{"compound": "In5Sn2", "space_group": "C2/m", "system": "neutral Sn vacancy, 28-atom cell", "method": "HSE03", "density of states within about 0.4 eV of the Fermi energy [states/eV per atom]": 0.433}
{"compound": "PbO2 (lead oxide)", "space_group": "Pnma", "system": "Si substituting for O (Si_{O}) (4-fold site), on 1 of 16 sublattice sites", "method": "r²SCAN", "average distance from the impurity site to the 4 nearest atoms [Å]": 1.854, "atomic volume change ΔΩ/Ω0 [%]": 20.30}
{"compound": "MgGeAs2(001)/InAs(100) heterojunction", "method": "r2SCAN+rVV10 with dielectric-dependent hybrid r2SCAN band edges", "remark": "not checked against measurements", "valence band offset ΔEv (positive if lower in the substrate) [eV]": -0.27, "conduction band offset ΔEc (positive if lower in the substrate) [eV]": 1.13}
{"compound": "Sc10SbAs7Se2", "space_group": "Pm", "method": "r2SCAN+SOC", "density of states within about 0.4 eV of the Fermi energy [states/eV per atom]": 0.263}